DFT results

compound, space group, theory, shear elastic modulus [GPa], Young's modulus of elasticity [GPa]
Ba2C3FLaO9, P21/m, r2SCAN meta-GGA, 33, 85